Within r2SCAN, orthorhombic Ni1 Zr3 in Cmcm, #63 is found to have a ρλ product along the least favorable axis of 22.4 ×10⁻¹⁶ Ω m².
hexagonal Ga1 Ni3 Zr2 in P63/mmc, #194 was studied in r2SCAN, where its ρλ product along the least favorable axis equals 15.9 ×10⁻¹⁶ Ω m².